Calculated properties

Task: estimate the r2SCAN+rVV10 result for the silver lead plutonium chloride Ag₂PbPuCl₈ [P1̄, no. 2].
Answer: site-projected magnetic moment of Ag -0.05 Bohr magnetons and site-projected magnetic moment of Pu 4.03 Bohr magnetons

Q: What does WC give for PdCoCu4 [Pmmm]?
A: The net magnetic moment μ is 0.3 μB/atom.

Task: estimate the DFT-r2SCAN result for the Sr-Au-In compound Sr₂Au₂In₃ [C2/m, no. 12].
Answer: absorption cross section per unit volume of a small sphere in water from 400 to 700 nm 20 μm²/μm³ and absorption cross section per unit volume of a small sphere in water from 700 to 1350 nm 4.4 μm²/μm³

Q: What does HSE06+SOC give for hole transport in PtIn₆Ge₂O₉ [Fm3̄m, no. 225]?
A: The Seebeck coefficient α for a doping density of 1e+18/cm³ at 900 K is 802 μV/K, the Seebeck coefficient α for a doping density of 1e+19/cm³ at 900 K is 604 μV/K, the Seebeck coefficient α for a doping density of 1e+20/cm³ at 900 K is 406 μV/K and the Seebeck coefficient α for a doping density of 1e+21/cm³ at 900 K is 207 μV/K.

Q: What does DFT-r2SCAN give for an Al atom occupying a Mg lattice site (Al_Mg) in Mg-In compound MgIn₇ [Fm3̄m, no. 225] (site fraction 1/4)?
A: The substitution energy E_sub is 0.9 eV.

Q: What does GFN1-xTB (tight binding) give for HfSi₃C₄ [P4̄m2, no. 115]?
A: The effective mass of electrons is 0.78 m_e.

Q: What does r2SCAN+U shifted to the HSE06 gap give for Fe₂O(PO₄) [C2/c, no. 15]?
A: The RI at 589 nm (vibration direction 7° from a) is 1.42, the refractive index nb at 589 nm is 1.46 and the refractive index at 589 nm nearly normal to the ab plane is 2.06.

Q: What does LMBJ give for In substituting for Ga (site 2 of 4) in Ga4Al2AsSb5 [P1] (1 in 12)?
A: The theoretical maximum bandgap in the neighbourhood of the Fermi energy is 0.677 eV and the theoretical E_gap (HOMO-LUMO) is 0.677 eV.